Simulation summary

β-CdP2 by r2SCANh -> ε_inf 8.31; vs observed: CdP2 (tetragonal): electronic permittivity 7.7 (single crystal, along c, 300 K, infrared reflectivity oscillator fit)
orthorhombic NiGaCrO4 (#74) by HSE06 -> ε_inf 4.26, refractive index (RI) 2.06, refractive index anisotropy (Δn) 0.050, sub-gap reflectivity R 0.121, αe 8.80 Å³ per formula unit